Calculated properties

DyVO4 (I41/amd)
functional: r2SCAN+rVV10
remark: 4f moments left out
net spin moment: 0.0 Bohr magnetons per atom

Y4PTe2S (P2/m, #10)
functional: r2SCAN+rVV10
avg. Im ε_inter for λ from 800 to 2500 nm: 16

Ag2HgSiSe3S (Cm, #8), (110) facet
functional: DFT-r2SCAN
surface energy σ: 0.3 J m-2

CdGa4Sb4S (R3m, #160), n-type carriers
functional: HSE06 with spin–orbit coupling
S (300 K, doping 1e+18 cm⁻³): -175 μV K⁻¹
S (300 K, doping 1e+19 cm⁻³): -61 μV K⁻¹
S (300 K, doping 1e+20 cm⁻³): -46 μV K⁻¹

C12H21NO (P21, #4)
functional: r2SCAN+rVV10
calculated band gap: 4.2 eV

Sc2Pd4GaAl (P-3m1)
functional: DFT-r2SCAN
minimum Pd–Al interatomic distance: 2.57 Å
minimum Pd–Ga interatomic distance: 2.57 Å
minimum Sc–Pd interatomic distance: 2.83 Å

TaMoB3 (Cmcm, #63)
functional: DFT-r2SCAN
formation enthalpy: -0.6 eV/atom

CaBiO2Br (P21/m, #11)
functional: DFT-r2SCAN
E(VB) − E(VB−1): 0.30 eV

Ni3Sn (Fm-3m)
functional: OFR2
formation enthalpy: -0.1 eV/atom
experiment: Ni3Sn (LT, P63/mmc): formation enthalpy = -99.6 kJ/mol (298 K, nominal composition Ni0.74Sn0.26, tin solution calorimetry)

Ti3NbV2(PO4)6 (R3, #146)
functional: r2SCAN+U
minimum P–O interatomic distance: 1.50 Å
minimum Nb–O interatomic distance: 1.92 Å
minimum Ti–O interatomic distance: 1.97 Å
minimum V–O interatomic distance: 2.17 Å

Mg3Hg2ZnTe6 (P3m1, #156), neutral Zn-on-Mg antisite defect (ZnMg) (site 1 of 3), periodic cell with 36 atoms
functional: r2SCAN50
calculated max. energy gap near EF: 3.196 eV
calculated energy gap between occupied and unoccupied states: 3.196 eV

CaCu2F6 (I4/mmm, #139)
functional: r2SCAN+U
mean Bader charge on calcium atoms: 1.75 e
mean Bader charge on copper atoms: 1.42 e
mean Bader charge on fluorine atoms: -0.76 e

BaCoCr2O8 (C2/m, #12)
functional: r2SCAN+U
net spin moment: 0.2 Bohr magnetons per atom

LaRh5Si2 (Immm, #71), (103) facet
functional: DFT-r2SCAN
surface energy σ: 1.7 J m-2

rhombohedral Ca3SiO5
functional: DFT-r2SCAN
maximum Pockels coefficient r_max: 0.88 pm/V
max. electro-optic FOM (n³r): 4.77 pm/V
largest n³r divided by the dielectric constant along the field: 0.37 pm/V

Hf2NbB4 (Immm, #71)
functional: DFT-PBEsol
power reflection coefficient at 589 nm: 52.84 %
real refractive index (589 nm): 3.387
real refractive index (193 nm): 2.109
extinction coefficient at 193 nm: 2.052